CoAsS (space group Pmn21, orthorhombic), nitrogen on the sulfur site, in the growth that favours it most / r²SCAN with HSE06 band edges / energy of formation for net charge 0 with the electron chemical potential at the VBM: 2.80 eV / energy of formation for net charge -1 with the electron chemical potential at the VBM: 2.81 eV
PtCdGeO5 (space group C2/c, monoclinic), indium on the cadmium site, in equilibrium with the phases into which the crystal would decompose / r²SCAN with HSE06 band edges (remark: further charges may be stable) / energy of formation for net charge +1 with the electron chemical potential at the VBM: 0.52 eV / energy of formation for net charge 0 with the electron chemical potential at the VBM: 2.33 eV
La2SiO4Se (space group Pbcm, orthorhombic), magnesium on the lanthanum site, site 4d at 0.38 0.54 0.25, in the growth that favours it most / r²SCAN with HSE06 band edges (remark: further charges may be stable) / energy of formation for net charge +1 with the electron chemical potential at the VBM: 0.76 eV / energy of formation for net charge 0 with the electron chemical potential at the VBM: 1.33 eV / energy of formation for net charge -1 with the electron chemical potential at the VBM: 2.13 eV
bytízite (Cu3SbSe3), cobalt on the copper site, site 4c at 0.21 0.25 0.05, in the growth that favours it most / r²SCAN with HSE06 band edges / energy of formation for net charge 0 with the electron chemical potential at the VBM: 0.78 eV / energy of formation for net charge -1 with the electron chemical potential at the VBM: 1.83 eV / energy of formation for net charge -2 with the electron chemical potential at the VBM: 3.06 eV
HgBeS2 (space group Pna21), interstitial S, in the growth that favours it most / r²SCAN with HSE06 band edges / energy of formation for net charge +2 with the electron chemical potential at the VBM: 0.53 eV / energy of formation for net charge +1 with the electron chemical potential at the VBM: 1.30 eV / energy of formation for net charge 0 with the electron chemical potential at the VBM: 2.10 eV / energy of formation for net charge -2 with the electron chemical potential at the VBM: 7.30 eV
CuPt-ordered InGaP2 (space group R3m), Ga vacancy, in the growth that favours it most / r²SCAN with HSE06 band edges / energy of formation for net charge +1 with the electron chemical potential at the VBM: 1.95 eV / energy of formation for net charge 0 with the electron chemical potential at the VBM: 2.76 eV / energy of formation for net charge -2 with the electron chemical potential at the VBM: 4.81 eV / energy of formation for net charge -3 with the electron chemical potential at the VBM: 5.61 eV
bismuth tantalum oxide (BiTa7O19) (space group P-6c2, hexagonal), nickel on the tantalum site, site 2c at 1/3 2/3 0, in the growth that favours it most / r²SCAN with HSE06 band edges (remark: further charges may be stable) / energy of formation for net charge +1 with the electron chemical potential at the VBM: 3.02 eV / energy of formation for net charge -1 with the electron chemical potential at the VBM: 5.00 eV / energy of formation for net charge -2 with the electron chemical potential at the VBM: 6.37 eV / energy of formation for net charge -3 with the electron chemical potential at the VBM: 7.88 eV
C24H18Cu2I2N4O3 (space group C2, monoclinic), hydrogen monovacancy, site 4c at 0.13 0.89 0.68, in equilibrium with the phases into which the crystal would decompose / r²SCAN+rVV10 with HSE06 band edges (remark: further charges may be stable) / energy of formation for net charge 0 with the electron chemical potential at the VBM: 1.55 eV / energy of formation for net charge -1 with the electron chemical potential at the VBM: 2.61 eV
mercury cadmium telluride (HgCd2Te3) (space group Cmc21, orthorhombic), hydrogen interstitial, in the growth that favours it most / r²SCAN+rVV10 with HSE06 band edges (remark: further charges may be stable) / energy of formation for net charge +1 with the electron chemical potential at the VBM: 1.02 eV / energy of formation for net charge -1 with the electron chemical potential at the VBM: 3.00 eV
YSbSe3 (space group P21/m), interstitial H, in the growth that favours it most / r²SCAN+rVV10 with HSE06 band edges / energy of formation for net charge +1 with the electron chemical potential at the VBM: 0.88 eV / energy of formation for net charge 0 with the electron chemical potential at the VBM: 1.82 eV / energy of formation for net charge -1 with the electron chemical potential at the VBM: 2.30 eV
Mg2TiO4 (space group P4122), Ti vacancy, in the growth that favours it most / r²SCAN with HSE06 band edges (remark: further charges may be stable) / energy of formation for net charge +2 with the electron chemical potential at the VBM: 4.91 eV / energy of formation for net charge +1 with the electron chemical potential at the VBM: 5.43 eV / energy of formation for net charge 0 with the electron chemical potential at the VBM: 6.92 eV / energy of formation for net charge -1 with the electron chemical potential at the VBM: 8.91 eV
Sm2O2CN2 (space group P-3m1, trigonal), magnesium on the samarium site, in the growth that favours it most / r²SCAN with HSE06 band edges (remark: further charges may be stable) / energy of formation for net charge +1 with the electron chemical potential at the VBM: 4.02 eV / energy of formation for net charge 0 with the electron chemical potential at the VBM: 3.73 eV / energy of formation for net charge -1 with the electron chemical potential at the VBM: 4.70 eV
Ta6O13(TeO3)2 (space group P63/m), C on O's site, site 12i at 0.06 0.63 0.56, in the growth that favours it most / r²SCAN+rVV10 with HSE06 band edges (remark: further charges may be stable) / energy of formation for net charge +1 with the electron chemical potential at the VBM: 4.39 eV / energy of formation for net charge 0 with the electron chemical potential at the VBM: 6.39 eV / energy of formation for net charge -1 with the electron chemical potential at the VBM: 8.38 eV
strontium niobium vanadium oxide (SrNb2V2O11) (space group Cm, monoclinic), oxygen monovacancy, site 4b at 0.47 0.26 0.74, in the growth that favours it most / r²SCAN with HSE06 band edges (remark: further charges may be stable; By its imaginary polar vibration the perfect crystal would distort at 0 K, and these numbers are for the undistorted form) / energy of formation for net charge +2 with the electron chemical potential at the VBM: -4.85 eV / energy of formation for net charge +1 with the electron chemical potential at the VBM: -1.60 eV
luzonite-type Ga3InN4, silicon on the gallium site, in equilibrium with the phases into which the crystal would decompose / r²SCAN with HSE06 band edges (remark: further charges may be stable) / energy of formation for net charge +1 with the electron chemical potential at the VBM: -1.60 eV / energy of formation for net charge 0 with the electron chemical potential at the VBM: 0.52 eV
Ca2ThSi8O20 (space group I422), Er on Ca's site, in the growth that favours it most / r²SCAN with HSE06 band edges / energy of formation for net charge +1 with the electron chemical potential at the VBM: -3.95 eV / energy of formation for net charge 0 with the electron chemical potential at the VBM: 2.00 eV / energy of formation for net charge -1 with the electron chemical potential at the VBM: 8.64 eV
AsP (space group C2/m, monoclinic), sulfur on the phosphorus site, in the growth that favours it most / r²SCAN+rVV10 with HSE06 band edges / energy of formation for net charge -1 with the electron chemical potential at the VBM: 0.85 eV
ZnCN2 (space group I-42d, tetragonal), chromium on the zinc site, in equilibrium with the phases into which the crystal would decompose / r²SCAN with HSE06 band edges / energy of formation for net charge +2 with the electron chemical potential at the VBM: -0.30 eV / energy of formation for net charge +1 with the electron chemical potential at the VBM: 0.03 eV / energy of formation for net charge 0 with the electron chemical potential at the VBM: 2.10 eV / energy of formation for net charge -1 with the electron chemical potential at the VBM: 5.86 eV / energy of formation for net charge -2 with the electron chemical potential at the VBM: 10.41 eV
tetradymite-type Sb2Te2Se, tellurium-on-selenium antisite, in the growth that favours it most / r²SCAN+rVV10 with HSE06 band edges / energy of formation for net charge 0 with the electron chemical potential at the VBM: 0.14 eV
AgRb2As3Se6 (space group P21/c, monoclinic), arsenic monovacancy, site 4e at 0.39 0.16 0.51, in the growth that favours it most / r²SCAN+rVV10 with HSE06 band edges (remark: further charges may be stable) / energy of formation for net charge +1 with the electron chemical potential at the VBM: 0.19 eV / energy of formation for net charge 0 with the electron chemical potential at the VBM: 1.15 eV / energy of formation for net charge -1 with the electron chemical potential at the VBM: 1.90 eV / energy of formation for net charge -3 with the electron chemical potential at the VBM: 4.71 eV
beta-Ga2O3 (space group C2/m, monoclinic), hydrogen interstitial, in the growth that favours it most / r²SCAN with HSE06 band edges / energy of formation for net charge +1 with the electron chemical potential at the VBM: -2.18 eV / energy of formation for net charge 0 with the electron chemical potential at the VBM: 1.97 eV / energy of formation for net charge -1 with the electron chemical potential at the VBM: 6.41 eV
aluminum tantalum oxide (AlTaO4) (space group C2/m, monoclinic), fluorine on the oxygen site, site 4i at 0.14 0 0.03, in the growth that favours it most / r²SCAN with HSE06 band edges / energy of formation for net charge +1 with the electron chemical potential at the VBM: -3.60 eV / energy of formation for net charge 0 with the electron chemical potential at the VBM: 1.21 eV / energy of formation for net charge -1 with the electron chemical potential at the VBM: 7.56 eV
AlAgGe2O6 (space group C2/c, monoclinic), oxygen monovacancy, site 8f at 0.12 0.11 0.69, in equilibrium with the phases into which the crystal would decompose / r²SCAN with HSE06 band edges (remark: further charges may be stable) / energy of formation for net charge 0 with the electron chemical potential at the VBM: 2.86 eV
indium aluminum nitride (InAlN2) (space group Pna21, orthorhombic), tin on the indium site, in equilibrium with the phases into which the crystal would decompose / r²SCAN with HSE06 band edges / energy of formation for net charge +1 with the electron chemical potential at the VBM: -1.81 eV / energy of formation for net charge 0 with the electron chemical potential at the VBM: 0.93 eV
pseudowollastonite (CaSiO3) (space group C2/c), Dy on Ca's site, site 4e at 0 0.0 0.25, in the growth that favours it most / r²SCAN with HSE06 band edges / energy of formation for net charge +1 with the electron chemical potential at the VBM: -4.21 eV / energy of formation for net charge -1 with the electron chemical potential at the VBM: 7.85 eV
strontium tin oxide (SrSnO3) (space group Imma, orthorhombic), hydrogen interstitial, in the growth that favours it most / r²SCAN with HSE06 band edges (remark: The perfect crystal gains by a distortion that a defect or a carrier set off in another calculation, so it is probably unstable at 0 K, and these numbers are for the undistorted form) / energy of formation for net charge +1 with the electron chemical potential at the VBM: -1.63 eV / energy of formation for net charge 0 with the electron chemical potential at the VBM: 1.82 eV
Mg2BrCl3 (space group R-3m, rhombohedral), aluminum on the magnesium site, site 9e at 0.5 0 0, in the growth that favours it most / r²SCAN+rVV10 with HSE06 band edges / energy of formation for net charge +1 with the electron chemical potential at the VBM: -3.04 eV / energy of formation for net charge 0 with the electron chemical potential at the VBM: 1.86 eV / energy of formation for net charge -1 with the electron chemical potential at the VBM: 6.87 eV
DyPS4 (space group I41/acd), interstitial Dy, in the growth that favours it most / r²SCAN with HSE06 band edges / energy of formation for net charge +3 with the electron chemical potential at the VBM: -1.82 eV / energy of formation for net charge +2 with the electron chemical potential at the VBM: 0.21 eV / energy of formation for net charge +1 with the electron chemical potential at the VBM: 1.79 eV / energy of formation for net charge 0 with the electron chemical potential at the VBM: 4.78 eV
C6H4Ag2N2O5 (space group P21/c), N vacancy, site 4e at 0.26 0.2 0.68, in equilibrium with the phases into which the crystal would decompose / r²SCAN+rVV10 with HSE06 band edges (remark: further charges may be stable) / energy of formation for net charge -1 with the electron chemical potential at the VBM: 2.32 eV
orthorhombic YF3, copper interstitial, in the growth that favours it most / r²SCAN with HSE06 band edges (remark: further charges may be stable) / energy of formation for net charge +3 with the electron chemical potential at the VBM: -7.70 eV / energy of formation for net charge +2 with the electron chemical potential at the VBM: -6.17 eV / energy of formation for net charge +1 with the electron chemical potential at the VBM: -1.85 eV / energy of formation for net charge 0 with the electron chemical potential at the VBM: 5.97 eV / energy of formation for net charge -1 with the electron chemical potential at the VBM: 13.37 eV
4H-SiC (space group P63mc, hexagonal), molybdenum interstitial, in the growth that favours it most / r²SCAN with HSE06 band edges / energy of formation for net charge +4 with the electron chemical potential at the VBM: 5.58 eV / energy of formation for net charge +3 with the electron chemical potential at the VBM: 5.60 eV / energy of formation for net charge +2 with the electron chemical potential at the VBM: 6.09 eV / energy of formation for net charge +1 with the electron chemical potential at the VBM: 7.13 eV / energy of formation for net charge 0 with the electron chemical potential at the VBM: 9.12 eV / energy of formation for net charge -1 with the electron chemical potential at the VBM: 12.72 eV
magnesium mercury telluride (MgHg3Te4) (space group P-43m, cubic), nickel on the magnesium site, in the growth that favours it most / r²SCAN+rVV10 with HSE06 band edges / energy of formation for net charge +3 with the electron chemical potential at the VBM: 1.48 eV / energy of formation for net charge +2 with the electron chemical potential at the VBM: 0.95 eV / energy of formation for net charge +1 with the electron chemical potential at the VBM: 0.62 eV / energy of formation for net charge 0 with the electron chemical potential at the VBM: 0.64 eV / energy of formation for net charge -1 with the electron chemical potential at the VBM: 1.38 eV / energy of formation for net charge -2 with the electron chemical potential at the VBM: 2.58 eV